First-principles data

Task: estimate the r2SCAN with HSE06 band edges result for Mg on La's site in LaTa3O9 [Pnma] (remark: further charges may be stable).
Answer: number of unpaired electrons in the +1 charge state 0.00, number of unpaired electrons in the 0 charge state 1 and number of unpaired electrons in the -1 charge state 0.00

Q: What does r2SCAN with HSE06 band edges give for N on O's site in AuOF [R-3]?
A: The number of unpaired electrons in the 0 charge state is 1 and the number of unpaired electrons in the -1 charge state is 0.00.

Task: estimate the r2SCAN+rVV10 with HSE06 band edges result for a N_S center in monoclinic SiSeS [P21/c, #14].
Answer: number of unpaired electrons in the 0 charge state 1 and number of unpaired electrons in the -1 charge state 0.00

Task: estimate the r2SCAN+rVV10 with HSE06 band edges result for a V_Ga center in trigonal Mg2Ga2SeS4 [P-3m1, #164] (remark: further charges may be stable).
Answer: number of unpaired electrons in the -1 charge state 0.00, number of unpaired electrons in the -2 charge state 1 and number of unpaired electrons in the -3 charge state 0.00